Calculated properties

Q: What does GGA-PBEsol give for Ag2SnSSe2 (Cmc21)?
A: The cell volume (24 atoms) is 616.2 Å³ and the volume per atom is 25.67 Å³.

Q: What does r²SCAN give for CaSn2Se3 (P-3m1)?
A: The cell volume is 163.8 Å³ and the number of atoms in the cell is 6.

Task: estimate the BEEF-vdW result for CaLa3InSnGe4 (Pm).
Answer: cell volume (10 atoms) 267.3 Å³

Task: estimate the PET-MAD-S 1.6 (machine-learned potential) result for KRb2Cu3P2 (R-3m).
Answer: cell volume (hexagonal axes, 24 atoms) 609.7 Å³

Q: What does r²SCAN give for Ta2Mo3IrAl2 (P4mm, #99)?
A: The cell volume is 126.3 Å³ and the number of atoms in the cell is 8.

Q: What does MACE-MPA-0 (machine-learned potential) give for Ti2MoIr2CoAl2 (P-4m2)?
A: The cell volume is 113.6 Å³ and the number of atoms in the cell is 8.

Task: estimate the PET-OMat-S+D3(BJ) (machine-learned potential) result for beta-GaSe (P6_3/mmc, #194).
Answer: cell volume (8 atoms) 196.6 Å³ and volume per atom 24.58 Å³

Q: What does r²SCAN+rVV10 give for orthorhombic LiMgN?
A: The cell volume is 123.1 Å³ and the number of formula units Z is 4.